DFT results

tetragonal In2Mg5Rh2Zn [P4/mbm] was studied in r²SCAN, where its average Bader volume of Mg equals 7.2 Å^3, its average Bader volume of Rh equals 31.7 Å^3, its average Bader volume of Zn equals 33.0 Å^3 and its average Bader volume of In equals 28.2 Å^3.
rhombohedral Mn7V6 [R-3m] was studied in r²SCAN, where its average Bader volume of V equals 12.0 Å^3 and its average Bader volume of Mn equals 13.6 Å^3.